Within DFT-HSE06, Cr3 Se2 Te2 in No. 12 (ferromagnetic configuration) is found to have a total magnetic moment per atom of 1.43 Bohr magnetons per atom.

Within DFT-r2SCAN, La2 Ni1 O6 Ti1 in No. 148 (remark: not the ground state) is found to have a total magnetic moment per atom of 0.20 Bohr magnetons per atom.